Formula  Space group  Method  Remark  Result
Hf2 O6 Pb1 Sr1  P4/mmm, #123  DFT (PBE)  -  volume of the conventional unit cell (Z = 1) 142.4 Å³
Pt1 Ru3  Pm-3m, #221  TPSS  -  unit cell volume 55.76 Å³; number of atoms in the cell 4; volume per atom 13.94 Å³
Hf5 Hg3 N5 Sc1  P3m1, #156  r2SCAN meta-GGA  -  cell volume V (14 atoms) 207.3 Å³
C2 Hf1 Ta1 V1  R3m, #160  DFT (PBEsol)  -  unit-cell volume (hexagonal axes) 183.5 Å³; number of formula units Z 3
In3 Ir1  Pnma, #62  r2SCAN meta-GGA  -  cell volume V (16 atoms) 334.4 Å³
Cl2 F1 Pb1  I4/mmm, #139  DFT (PBEsol)  -  unit cell volume (Z = 4) 512.3 Å³
C6 Er3 V2  P63/m, #176  DFT (PBE)  -  unit cell volume 291.9 Å³; number of formula units Z 2
N3 Ti4  C2/m, #12  r2SCAN meta-GGA  -  unit cell volume 151.5 Å³; number of atoms in the cell 14; volume per atom 10.82 Å³
As1 F3 Mn1 Pt2  Pc, #7  r²SCAN+rVV10  -  unit cell volume 622.4 Å³; number of atoms in the cell 42; volume per atom 14.82 Å³
NbPd4  I4/m  r2SCAN meta-GGA  -  cell volume (10 atoms) 152.5 Å³
As2 Be1 Cs2 Rb2  R-3m, #166  r²SCAN+rVV10  -  unit cell volume (hexagonal axes) 840.2 Å³; number of atoms in the cell 21; volume per atom 40.01 Å³
B2NP  P-4m2  MS2  -  unit-cell volume 34.59 Å³; number of atoms in the cell 4; volume per atom 8.648 Å³
Cl3 K1 V1  Pnma, #62  r²SCAN+U+rVV10  -  cell volume V 468.8 Å³; number of formula units Z 4
C24H20ClNO2S2  P-1, #2  rVV10  -  volume of the unit cell (100 atoms) 1049 Å³
As4 Sc5 Se1  Immm, #71  DFT (PBEsol)  -  unit-cell volume 396.9 Å³; number of atoms in the cell 20
AgGaSnO2  P2/m  r²SCAN+rVV10  -  unit-cell volume 1201 Å³; number of formula units Z 16
Ge2 Sn3  R3m, #160  optB88-vdW  -  unit cell volume (hexagonal axes) 944.1 Å³; number of atoms in the cell 30
Pd1 Pt2  P-3m1, #164  DFT (PBEsol)  -  conventional cell volume 44.45 Å³; number of atoms in the cell 3
Co3Ni2Cu8  R-3m  r2SCAN meta-GGA  -  unit cell volume (hexagonal axes, 39 atoms) 434.1 Å³
Mo1 N2 Ti1  P3m1, #156  PET-OMat-S (machine-learned potential)  -  unit cell volume (4 atoms) 48.41 Å³
Ge2 Ru2 Zr1  I4/mmm, #139  MACE-MPA-0 (machine-learned potential)  -  cell volume V (Z = 2) 171.0 Å³
hcp Ag  -  DFT-LDA  -  unit cell volume (2 atoms) 32.13 Å³
Si2 Y1  P6/mmm, #191  vdW-DF-cx  -  volume of the unit cell 56.63 Å³; number of atoms in the cell 3
Hf1 N2 Zr1  P4/mmm, #123  revPBE  -  unit cell volume 48.51 Å³; number of atoms in the cell 4
normal spinel Mg2TiO4  Fd-3m, #227  PBE+U  -  unit cell volume (56 atoms) 620.8 Å³; volume per atom 11.09 Å³
Ni1 Pd1 V6  Pm-3, #200  SevenNet-l3i5 (machine-learned potential)  -  unit cell volume (8 atoms) 107.1 Å³
LiMnPO4  R-3  MACE-MPA-0 (machine-learned potential)  not the ground state  volume of the unit cell (hexagonal axes) 523.5 Å³; number of atoms in the cell 42
Co6 Ge1 Mn5  Immm, #71  PET-OMat-S (machine-learned potential)  -  conventional cell volume 277.2 Å³; number of formula units Z 2; volume per atom 11.55 Å³
C2 Ga1 In1 Nb4  P-6m2, #187  MACE-MPA-0 (machine-learned potential)  -  cell volume 124.1 Å³; number of formula units Z 1
Sillén X1 phase BaBiO2Br  -  r²SCAN+rVV10  -  conventional cell volume 453.6 Å³; number of formula units Z 4; volume per atom 22.68 Å³
Cd4SSe3  P3m1  r2SCAN meta-GGA  -  cell volume V 223.7 Å³; number of atoms in the cell 8
β-SbO2  -  r²SCANh  -  unit cell volume (24 atoms) 306.0 Å³